DFT results

We ran r2SCAN+rVV10 on Hg2SiTe4 in I-42m, #121 and found that its magnetic moment is 0.00 μB per formula unit. We ran LDA on Co2AgCu3Al2 in R3m and found that its total magnetic moment per formula unit is 0.49 μB. We ran PBE+U on spiroffite (Mn2Te3O8) and found that its net moment is 0.00 μB/formula unit. When Ca2CuO3 in Immm, #71 is calculated with r2SCAN+U, the magnetic moment is 0.00 μB/formula unit. We ran GGA-PBEsol on Co2NiAl3 in P3m1, #156 (remark: another spin order may be lower) and found that its magnetic moment is 3.19 μB per formula unit. When K3BaFeO3 in Cmcm, #63 is calculated with r²SCAN, the total spin moment is 0.00 μB/formula unit. We ran r²SCAN on CaSn8 in P6_3/mmc, #194 and found that its total magnetic moment is 0.00 μB/formula unit. We ran r2SCAN+SOC on VRuCoIn in P4mm, #99 (remark: another spin order may be lower) and found that its magnetic moment is 1.19 μB per formula unit. We ran rev-vdW-DF2 on MnAs in Pnma and found that its net moment per formula unit is 1.58 μB. When Cs3Rb3ZnCoO5 in Cm, #8 is calculated with r2SCAN+U, the total spin moment is 3.00 μB per formula unit. When EuZr4(PO4)6 in R-3 is calculated with r²SCAN, the net magnetic moment is 7.0 μB per formula unit. We ran HSE on ilmenite-type LiAsO3 and found that its total spin moment is 0.00 μB per formula unit. When Na2Al2Sb2O7 in P-3m1 is calculated with r2SCAN+rVV10, the magnetic moment is 0.00 μB per formula unit. We ran r2SCAN+rVV10 on Na8HgCd3Br16 in Pm, #6 and found that its total magnetic moment is 0.00 μB/formula unit. We ran r2SCAN+rVV10 on SrP2O6 in P21/c and found that its magnetic moment is 0.00 μB per formula unit. We ran r²SCAN on Ba2Mg3F10 in C2/m and found that its net moment per formula unit is 0.00 μB. We ran vdW-DF2 on BaSrCr2O6 in Fm-3m and found that its total magnetic moment per formula unit is 0.00 μB. When podlesnoite (BaCa2(CO3)2F2) is calculated with r2SCAN+rVV10, the total magnetic moment per formula unit is 0.00 μB. When UWO6 in Fm-3m, #225 is calculated with r²SCAN, the magnetic moment is 0.00 μB/formula unit. When CsHfO2F in Pmma, #51 is calculated with r2SCAN+rVV10, the net magnetic moment is 0.00 μB per formula unit. We ran r2SCANh on Ga3BO6 in Pnma, #62 and found that its total spin moment is 0.00 μB per formula unit. We ran r²SCAN on AuGe2 in Pa-3, #205 and found that its magnetic moment is 0.00 μB per formula unit. We ran r²SCAN on V8Al3 in C2/m, #12 and found that its net moment is 0.00 μB/formula unit. When Zr6Cr7 in C2/m, #12 is calculated with r²SCAN, the total magnetization is 0.00 μB per formula unit. When NiOsSi in P-62m, #189 is calculated with r²SCAN, the total spin moment is 0.00 μB/formula unit. When monoclinic NaNiO2 is calculated with HSE03 (remark: other calculations of this phase find no net moment), the total spin moment is 1.0 μB per formula unit. We ran r²SCAN on LaCo2As2 in I4/mmm, #139 and found that its magnetic moment is 2.03 μB/formula unit. When RhCuGa2 in Fm-3m, #225 is calculated with r²SCAN, the total spin moment is 0.00 μB per formula unit. When KSc2FeO6 in R-3, #148 is calculated with PBEsol+SOC (remark: another spin order may be lower), the net moment is 3.00 μB/formula unit. When Hf3Ni12Ga in P4/mmm, #123 is calculated with r²SCAN, the total spin moment per formula unit is 0.38 μB. We ran r2SCAN+rVV10 on LaGaTe2 in Cmcm, #63 and found that its total spin moment is 0.00 μB per formula unit. We ran r²SCAN on Sc6Ru2In in Immm, #71 and found that its total magnetization is 0.00 μB per formula unit.